Crystal; Symmetry; Functional; Remark; Incompressibility [GPa]
YBe2; No. 227; r2SCAN; -; 75
InGaAl2P3Sb; Cm; GFN1-xTB (tight binding); -; 68
Cd5ZnS5Se; No. 156; PBEsol; -; 62
Li2CeP2; No. 164; r²SCAN+rVV10; -; 59
CoAl3; Cmcm; r2SCAN; -; 127
ScFeCoSi2; I-4m2; r2SCAN; -; 170
ScAgCuIn; No. 216; HSE06; -; 94
Ba3Fe2O5Te; No. 123; r2SCAN; -; 86
Bi12CoO20 sillenite; -; r²SCAN+U; -; 62
ZrNiZn5; P4/mmm; r2SCAN; -; 109
MnFe7; No. 139; r2SCAN; doubtful; 158
MoPd6Ga; No. 123; r2SCAN; -; 194
Sc5Se6; C2/m; r²SCAN+rVV10; -; 75
Ta4BAs; No. 124; r2SCAN; -; 231
MgRhP; P-62m; r2SCAN; -; 150
ZrPd3Si3; Cmcm; r2SCAN; -; 161
BaDyAuSe3; No. 63; r²SCAN+rVV10; -; 54
fergusonite YNbO4; -; r2SCAN; -; 150
Sc3MnAl3Ge2; No. 189; r2SCAN; -; 98
Sr3BiP; Pnma; r²SCAN+rVV10; -; 35
ordered Cs1.5K0.5HfO3; No. 193; r2SCAN; -; 86
YPt5As; No. 123; r2SCAN; -; 192
CuZn2Ga; Pmm2; r²SCAN+rVV10; -; 107
La2CoGa6; No. 225; r2SCAN; -; 77
Y2Co2Al; No. 71; r2SCAN; -; 86
Mg2Sb; No. 139; r2SCAN; -; 50
V2Rh; No. 12; PET-OMAD-S (machine-learned potential); -; 216
Sr2Pd3AgAs4; No. 115; r2SCAN; -; 89
Sr2In6Cd; No. 164; PBEsol; -; 42
LaAg2Au2; No. 139; r2SCAN; -; 91
MgSc2Cu; No. 123; HSE06; -; 63
Ca2YVO6; P21/c; r2SCAN; -; 157